Calculated properties

LiAlSe2 (I-42d), temperature: 300 / Boltzmann equation in r2SCAN+rVV10 / mean lattice thermal conductivity at 300 K by the Boltzmann equation in r2SCAN 11.80 W/(m K) / lattice thermal conductivity in r2SCAN with dispersion forces at 300 K in the worst direction 10.5 W/(m K) / ratio of the best direction's lattice thermal conductivity to the worst's at 300 K by the Boltzmann equation in r2SCAN 1.36 / mean width of the phonons, as a share of their frequency, at 300 K by the Boltzmann equation in r2SCAN 0.90 % / share of the lattice thermal conductivity that is tunnelling between modes at 300 K by the Boltzmann equation in r2SCAN 1.00 %
Bi4SeS2 (R-3m) / r2SCAN+rVV10 / interband ε2 (3 eV) 26 / interband ε2 (5 eV) 5.5
Hf4FeNiP2 (Pm) / r²SCAN / largest spin moment within a sphere 1.84 μB
cubic CuCl(110)/cubic SiGe(110) / r2SCAN+rVV10 with dielectric-dependent hybrid r2SCAN band edges (remark: this method missed its lab check) / valence offset (film less substrate) -2.59 eV